First-principles data

Na$_{2}$CeSnCl$_{8}$ in P2/m was studied in r2SCAN+rVV10, where its net magnetization equals 0.053 T and its Fermi-level spin polarization equals 46 %.
BaPd$_{2}$O$_{4}$ in I4$_{1}$/a was studied in DFT (r2SCAN), where its net magnetization equals 0.23 T and its Fermi-level spin polarization equals -91 %.
CaBi$_{2}$GaO$_{6}$ in R3 was studied in DFT (r2SCAN), where its net magnetization equals 0.085 T.
Within DFT (r2SCAN), Sr$_{5}$Ca$_{6}$ in Immm is found to have a net magnetization of 0.003 T and a Fermi-level spin polarization of -11 %.
Rb2CuCoBr6 in P-1 was studied in r2SCAN+U+rVV10, where its net magnetization equals 0.083 T.
Within DFT (r2SCAN), Ca6PuO8 in Fm-3m is found to have a net magnetization of 0.21 T.
Within DFT (r2SCAN), RbNaTcF$_{6}$ in P$\bar{3}$1c is found to have a net magnetization of 0.21 T.
Fe$_{2}$Co$_{5}$ in C2/m was studied in DFT (r2SCAN), where its net magnetization equals 2.26 T and its Fermi-level spin polarization equals -62 %.
Fe$_{3}$Pt$_{4}$Ga in Pmmm was studied in DFT (r2SCAN), where its net magnetization equals 1.11 T and its Fermi-level spin polarization equals -52 %.
Fe$_{5}$Pt$_{4}$Au in P4/mmm was studied in DFT (r2SCAN), where its net magnetization equals 1.44 T and its Fermi-level spin polarization equals -59 %.
MnAu$_{5}$Zn$_{4}$ in P4/mmm was studied in DFT (r2SCAN), where its net magnetization equals 0.32 T and its Fermi-level spin polarization equals -12 %.
Within r2SCAN+rVV10, RhNb$_{5}$Te$_{12}$ in C2/m is found to have a net magnetization of 0.025 T and a Fermi-level spin polarization of 8 %.